ZrSc$_{3}$As$_{4}$ in Pm$\bar{3}$m | r2SCAN | unit-cell volume: 163.1 Å³ | number of atoms in the cell: 8
FeSc$_{5}$ in C2/m | r²SCAN+rVV10 | unit cell volume: 256.8 Å³ | number of atoms in the cell: 12 | volume per atom: 21.40 Å³
LaCsNF in R3m | RPBE | unit cell volume (hexagonal axes, 12 atoms): 290.0 Å³ | volume per atom: 24.17 Å³
LiMgSbO4 in P2/c | PBE | unit cell volume: 161.7 Å³ | number of atoms in the cell: 14 | volume per atom: 11.55 Å³
B2 GaCo in Pm$\bar{3}$m | MACE-MPA-0 (machine-learned potential) | unit cell volume (2 atoms): 23.93 Å³
AlIn$_{2}$Hf in I$\bar{4}$m2 | OFR2 | unit cell volume: 160.2 Å³ | number of formula units Z: 2
AgCuTi$_{4}$ in Cmmm | r²SCAN+rVV10 | cell volume (Z = 2): 192.3 Å³ | volume per atom: 16.02 Å³
Ca$_{2}$PI in P$\bar{3}$m1 | r2SCAN | cell volume V (Z = 1): 123.0 Å³ | volume per atom: 30.75 Å³
IrLi$_{4}$O$_{4}$ in I4/m | r2SCAN | unit cell volume: 187.4 Å³ | number of formula units Z: 2
ZrTiO$_{4}$ (zirconium titanate) in I$\bar{4}$m2 | MACE-MPA-0 (machine-learned potential) | cell volume V: 161.0 Å³ | number of atoms in the cell: 12
Cu$_{3}$Mg$_{3}$S$_{4}$Te$_{2}$ in P3m1 | MS-PBEl | volume of the conventional unit cell: 274.5 Å³ | number of formula units Z: 1
full-Heusler BiPd$_{2}$Ho | r2SCAN | cell volume V: 323.7 Å³ | number of atoms in the cell: 16
ZrUSr$_{2}$O$_{6}$ in P2$_{1}$/c | r²SCAN+U | unit cell volume: 299.8 Å³ | number of formula units Z: 2
Sr8Co8O23 in Fmm2 | r²SCAN+U | unit-cell volume (Z = 4): 1825 Å³ | volume per atom: 11.70 Å³
Mo$_{2}$W in I4/mmm | PBE | unit cell volume: 95.58 Å³ | number of atoms in the cell: 6 | volume per atom: 15.93 Å³
TiNbS$_{2}$Se$_{2}$ in C2/m | r²SCAN+rVV10 | unit cell volume (12 atoms): 246.6 Å³ | volume per atom: 20.55 Å³
Bi$_{2}$SnS$_{2}$Te$_{2}$ in I$\bar{4}$m2 | PBE | cell volume (14 atoms): 425.3 Å³
CdMgTe$_{2}$ in P$\bar{4}$m2 | PBEsol | cell volume V: 135.2 Å³ | number of atoms in the cell: 4
GdOF (gadolinium oxyfluoride) in R$\bar{3}$m | HSE06 | volume of the unit cell (hexagonal axes): 249.8 Å³ | number of formula units Z: 6
Sn$_{4}$CuNi$_{2}$Co in P3m1 | LDA | cell volume: 131.8 Å³ | number of formula units Z: 1
Ca2AuO2I in R-3m | r2SCAN | cell volume (hexagonal axes): 388.5 Å³ | number of atoms in the cell: 18
TeS in P6$_{3}$mc | PET-MAD-S 1.6 (machine-learned potential) | volume of the unit cell (Z = 2): 155.7 Å³ | volume per atom: 38.93 Å³
ScFe$_{2}$S$_{4}$ in C2/m | PBE | unit cell volume: 303.4 Å³ | number of atoms in the cell: 14
NbGe$_{2}$ (niobium digermanide) in P6$_{2}$22 | r2SCAN | cell volume V: 145.6 Å³ | number of atoms in the cell: 9
Ca2CdAs2 in Cmc21 | r²SCAN+rVV10 | cell volume V (20 atoms): 501.0 Å³
phase II cesium nitrate | vdW-DF3-opt2 | cell volume (Z = 9): 766.4 Å³
Ti$_{2}$Ca$_{5}$N$_{6}$ in Cm | r2SCAN | unit cell volume: 407.7 Å³ | number of atoms in the cell: 26 | volume per atom: 15.68 Å³
rutile GeO2 in P42/mnm | PBE | volume of the conventional unit cell (6 atoms): 58.50 Å³
TlBiTe$_{2}$ (thallium bismuth telluride) in R$\bar{3}$m | PBEsol | cell volume (hexagonal axes, Z = 3): 413.2 Å³
RhCr$_{2}$NaO$_{8}$ in C2/m | r²SCAN+U | unit cell volume (24 atoms): 316.6 Å³
Sn$_{4}$PbSeTe$_{4}$ in I4mm | PET-OMAD-S (machine-learned potential) | volume of the unit cell: 612.3 Å³ | number of formula units Z: 2
CdSc$_{2}$Si$_{2}$ in P4/mbm | r2SCAN | volume of the unit cell: 185.0 Å³ | number of formula units Z: 2 | volume per atom: 18.50 Å³